Simulation summary

## alpha-quartz germania in P3₁21
DFT (r2SCAN) results
cell volume V (9 atoms): 122.5 Å³

## CsCl-type AgLa
DFT (r2SCAN) results
cell volume (Z = 1): 55.58 Å³
volume per atom: 27.79 Å³